Computed values

When Al2MgLa (Cmmm, #65) is calculated with DFT-r2SCAN, the net moment per formula unit is 0.00 μB.

We ran DFT-r2SCAN on Au6KRb2 (P4/mmm, #123) and found that its net moment per formula unit is 0.00 μB.